DFT results

Compound  Space group  System  Method  300 K Seebeck coefficient when doped to 1e+18 carriers per cubic centimeter [μV/K]  300 K Seebeck coefficient when doped to 1e+19 carriers per cubic centimeter [μV/K]  300 K Seebeck coefficient when doped to 1e+20 carriers per cubic centimeter [μV/K]  300 K Seebeck coefficient when doped to 1e+21 carriers per cubic centimeter [μV/K]
CdSe3Zn2  No. 9  hole carriers  r²SCAN + SOC  504  308  136  48